{"formula": "ZnNi3Si2", "sg": "P6/mmm", "xc": "r2SCAN", "theoretical bandgap [eV]": 0.00}